Within MACE-MPA-0+D3(BJ) (machine-learned potential), Sr2YNbO6 (C2/m) is found to have a volume of the unit cell of 287.9 Å³, a number of formula units Z of 2 and a volume per atom of 14.39 Å³. ZnHfN2 (R-3m) was studied in PET-OMAD-S (machine-learned potential), where its unit cell volume (hexagonal axes) equals 162.5 Å³ and its number of atoms in the cell equals 12. Within MACE-MPA-0 (machine-learned potential), Cd2BiAsTe6 (P31m) is found to have a conventional cell volume of 328.1 Å³ and a number of atoms in the cell of 10. Within DFT-r2SCAN, RbBa2PuO6 (P2_1/c) is found to have a unit cell volume (20 atoms) of 370.6 Å³.